Crystal & Space group & Theory & Remark & K/μ & Longitudinal acoustic velocity [km s⁻¹] & Shear wave velocity [km s⁻¹] & Average acoustic velocity [km s⁻¹] & Debye temperature (Θ$_{D}$) [K] & Minimum lattice thermal conductivity κ$_{min}$ [W m-1 K-1] \\
\hline
MgZnTi$_{2}$O$_{6}$ & R3, #146 & r²SCAN & - & 2.30 & 8.03 & 4.21 & 4.71 & 645 & 1.9 \\
CaAlAsO & P63mc & r²SCAN & - & 1.61 & 6.19 & 3.61 & 4.01 & 451 & 1.1 \\
SrLa$_{2}$RhO$_{6}$ & P2$_{1}$/c, #14 & r²SCAN & - & 3.02 & 5.54 & 2.65 & 2.98 & 364 & 1.0 \\
La$_{6}$TiGe$_{2}$S$_{14}$ & P3, #143 & r²SCAN & - & 1.93 & 4.90 & 2.71 & 3.02 & 313 & 0.70 \\
Sr$_{4}$GaGe$_{3}$ & Pmm2, #25 & r²SCAN & metallic, and in good metals electrons carry most of the heat & 1.32 & 4.25 & 2.61 & 2.88 & 278 & 0.55 \\
Y$_{7}$In$_{3}$N$_{2}$ & Cmmm, #65 & r²SCAN & metallic, and in good metals electrons carry most of the heat & 1.49 & 4.97 & 2.96 & 3.28 & 342 & 0.74 \\
Mg2Ag3In & P-3m1 & r²SCAN & metallic, and in good metals electrons carry most of the heat & 2.59 & 3.99 & 2.02 & 2.26 & 254 & 0.64 \\
FeAs$_{3}$O$_{9}$ & Cc, #9 & r²SCAN+U & - & 1.45 & 4.87 & 2.92 & 3.23 & 401 & 1.0 \\
FeSb$_{2}$Se$_{4}$ & C2/m, #12 & r²SCAN+rVV10 & - & 2.67 & 2.82 & 1.41 & 1.58 & 160 & 0.36 \\
C₂Cr₂Mn & Cmcm & r²SCAN & metallic, and in good metals electrons carry most of the heat & 1.65 & 7.74 & 4.48 & 4.97 & 710 & 2.1 \\
BaNiCo$_{2}$F$_{8}$ & P$\bar{1}$, #2 & r²SCAN+U & - & 2.23 & 4.41 & 2.34 & 2.61 & 322 & 0.87 \\
TaP$_{2}$ & C2/m, #12 & r²SCAN & metallic, and in good metals electrons carry most of the heat & 1.41 & 6.30 & 3.81 & 4.21 & 498 & 1.2 \\
Zr2TiPt & P4/mmm & r²SCAN & metallic, and in good metals electrons carry most of the heat & 3.22 & 4.49 & 2.11 & 2.37 & 263 & 0.67 \\
Rh6AuIn5 & Cmmm & r²SCAN & metallic, and in good metals electrons carry most of the heat & 2.55 & 4.76 & 2.42 & 2.71 & 318 & 0.83 \\
BaSnV2O8 & C2/m & r²SCAN & - & 1.77 & 4.65 & 2.64 & 2.94 & 348 & 0.88 \\
Ba$_{2}$InBi$_{2}$ & P4/mbm, #127 & r²SCAN+rVV10 & metallic, and in good metals electrons carry most of the heat & 2.14 & 2.72 & 1.46 & 1.63 & 144 & 0.28 \\